DFT-PBEsol run on rocksalt barium selenide finished: theoretical band gap = 1.82 eV [lab value: band gap 3.7 eV]
DFT-r2SCAN run on tricalcium silicate (Ca₃SiO₅) (P4/mmm), spin polarisation off finished: theoretical band gap = 4.20 eV